DFT results

Task: estimate the r2SCAN meta-GGA result for BaAu₂Ga (#59).
Answer: energy above the ground-state hull 88 meV/atom, cohesive energy (E_coh) 3.54 eV/atom, density of states at the Fermi level 0.44 per eV per atom, bare Sommerfeld coefficient 4.16 mJ/(mol K²), volumetric mass density 9.71 g/cc and formation enthalpy with spin-orbit coupling -0.612 eV/atom

Q: What does r2SCAN meta-GGA give for MnPd₄PtP (#123)?
A: The energy above the ground-state hull is 0.0 meV/atom, the cohesive energy (E_coh) is 4.64 eV/atom, the density of states at the Fermi level is 0.26 per eV per atom, the bare Sommerfeld coefficient is 4.34 mJ/(mol K²), the volumetric mass density is 11.22 g/cc and the formation enthalpy with spin-orbit coupling is -0.529 eV/atom.

Task: estimate the r2SCAN meta-GGA result for Hf₂TiNi₂Pt₂As₄ (#6).
Answer: energy above the ground-state hull 72 meV/atom, cohesive energy (E_coh) 5.32 eV/atom, density of states at the Fermi level 0.25 per eV per atom, bare Sommerfeld coefficient 6.5 mJ/(mol K²), volumetric mass density 11.1 g/cc and formation enthalpy with spin-orbit coupling -0.804 eV/atom

Task: estimate the r2SCAN meta-GGA result for YbMgAu (#62).
Answer: energy above the ground-state hull 0.0 meV/atom, cohesive energy (E_coh) 3.12 eV/atom, density of states at the Fermi level 0.74 per eV per atom, bare Sommerfeld coefficient 5.25 mJ/(mol K²), volumetric mass density 9.60 g/cc and formation enthalpy with spin-orbit coupling -0.762 eV/atom

Q: What does r2SCAN meta-GGA give for LiAgRhF₆ (#163)?
A: The energy above the ground-state hull is 0.0 meV/atom, the cohesive energy (E_coh) is 3.68 eV/atom, the density of states at the Fermi level is 0.38 per eV per atom, the bare Sommerfeld coefficient is 8.01 mJ/(mol K²) and the volumetric mass density is 4.85 g/cc.

Task: estimate the r2SCAN meta-GGA result for LaZn₂In₂ (#139).
Answer: energy above the ground-state hull 0.0 meV/atom, cohesive energy (E_coh) 2.85 eV/atom, density of states at the Fermi level 0.29 per eV per atom, bare Sommerfeld coefficient 3.45 mJ/(mol K²) and volumetric mass density 7.36 g/cc

Q: What does r2SCAN meta-GGA give for Nb4Ni4Si7 (I4/mmm)?
A: The energy above the ground-state hull is 0.0 meV/atom, the cohesive energy (E_coh) is 5.79 eV/atom, the density of states at the Fermi level is 0.43 per eV per atom, the bare Sommerfeld coefficient is 15.3 mJ/(mol K²) and the volumetric mass density is 6.80 g/cc.

Task: estimate the r2SCAN meta-GGA result for Ba2Cr5S10 (P-1).
Answer: energy above the ground-state hull 32 meV/atom, cohesive energy (E_coh) 4.35 eV/atom, density of states at the Fermi level 0.27 per eV per atom, bare Sommerfeld coefficient 10.7 mJ/(mol K²) and volumetric mass density 4.13 g/cc

Q: What does r2SCAN meta-GGA give for MoNi₁₂In₃ (#123)?
A: The energy above the ground-state hull is 43 meV/atom, the cohesive energy (E_coh) is 4.35 eV/atom, the density of states at the Fermi level is 0.47 per eV per atom, the bare Sommerfeld coefficient is 17.9 mJ/(mol K²) and the volumetric mass density is 9.63 g/cc.

Q: What does r2SCAN meta-GGA give for Mn₁₀CuGe₅ (#97)?
A: The energy above the ground-state hull is 21 meV/atom, the cohesive energy (E_coh) is 3.63 eV/atom, the density of states at the Fermi level is 0.33 per eV per atom, the bare Sommerfeld coefficient is 12.6 mJ/(mol K²) and the volumetric mass density is 7.05 g/cc.

Q: What does r2SCAN meta-GGA give for η-Nb₃Fe₃N?
A: The energy above the ground-state hull is 0.0 meV/atom, the cohesive energy (E_coh) is 5.92 eV/atom, the density of states at the Fermi level is 0.43 per eV per atom, the bare Sommerfeld coefficient is 7.07 mJ/(mol K²) and the volumetric mass density is 8.16 g/cc.

Task: estimate the r2SCAN+rVV10 result for La₃P₂Te (#164).
Answer: energy above the ground-state hull 0.0 meV/atom, cohesive energy (E_coh) 5.61 eV/atom, density of states at the Fermi level 0.26 per eV per atom, bare Sommerfeld coefficient 3.72 mJ/(mol K²), volumetric mass density 5.68 g/cc and formation enthalpy with spin-orbit coupling -1.900 eV/atom

Q: What does r2SCAN meta-GGA give for Pd4GaBi5 (C2/m)?
A: The energy above the ground-state hull is 80 meV/atom, the cohesive energy (E_coh) is 3.31 eV/atom, the density of states at the Fermi level is 0.39 per eV per atom, the bare Sommerfeld coefficient is 9.2 mJ/(mol K²), the volumetric mass density is 10.69 g/cc and the formation enthalpy with spin-orbit coupling is -0.209 eV/atom.

Task: estimate the r2SCAN+rVV10 result for DyZrSb (I4/mmm).
Answer: energy above the ground-state hull 0.0 meV/atom, density of states at the Fermi level 0.90 per eV per atom, bare Sommerfeld coefficient 6.39 mJ/(mol K²), volumetric mass density 8.34 g/cc and μ_net without 4f moments 0.00 μB per formula unit

Task: estimate the r2SCAN meta-GGA result for VNiPt (#59).
Answer: energy above the ground-state hull 63 meV/atom, cohesive energy (E_coh) 5.42 eV/atom, density of states at the Fermi level 0.69 per eV per atom, bare Sommerfeld coefficient 4.89 mJ/(mol K²), volumetric mass density 13.07 g/cc and formation enthalpy with spin-orbit coupling -0.410 eV/atom

Q: What does r2SCAN meta-GGA give for Ti6NbRu5 (Immm)?
A: The energy above the ground-state hull is 56 meV/atom, the cohesive energy (E_coh) is 6.15 eV/atom, the density of states at the Fermi level is 0.66 per eV per atom, the bare Sommerfeld coefficient is 18.8 mJ/(mol K²) and the volumetric mass density is 8.27 g/cc.